compound & symmetry & system & method & calculated bandgap [eV] & observed \\
\hline
Ag2CuAsSe4 & I-4 & - & r²SCAN & 0.00 & - \\
monoclinic VO$_5$P & C2/c & - & HSE06 & 2.36 & - \\
orthorhombic ZrSi$_2$C$_3$ & Imm2 & -1.5% uniaxial deformation along [010] & HSE06 & 1.18 & - \\
tetragonal HfSrLi$_2$F$_8$ & I$\bar{4}$ & treated as non-magnetic & r2SCAN+U & 7.81 & - \\
monoclinic MoCr$_2$F$_8$ & C2/m & - & HSE06 & 0.00 & - \\
alpha-CrO$_2$H & R3m & - & HSE06 & 4.63 & CrO2H (phase not stated): optical gap = 3.0 eV (n-type inner layer of passive film on Cr, pH 8.5 buffer, photocurrent spectroscopy) \\
tetragonal Mo$_2$PbSrO$_8$ & I$\bar{4}$ & - & G0W0 with spin-orbit coupling & 4.72 & - \\
tetragonal V$_2$TiCaO$_8$ & I$\bar{4}$m2 & same cell size and shape as CaZrV$_2$O$_8$ & r²SCAN & 1.85 & - \\
Ba2Sr2ZrW3O6N6 & Amm2 & - & HSE06 & 1.81 & - \\
trigonal In$_2$Cu$_2$AgNi & P3m1 & - & PBEsol & 0.00 & - \\
tetragonal U$_3$InRb$_4$O$_{12}$ & I4/mmm & - & HSE06 & 2.81 & - \\
Pt4S5Te3 & Pm & +4.5% shear strain between [100] and [010] & HSE06+D3(BJ) & 0.00 & - \\